Calculated properties

B-type Sc₂O₃ (uniaxial strain ε = +1.5% along [001]) was studied in hybrid DFT (HSE06), where its calculated lowest direct band-gap energy E_dir equals 5.487 eV. In experiments on unstrained Sc2O3 (bixbyite, Ia-3), the band gap is 6.3 eV.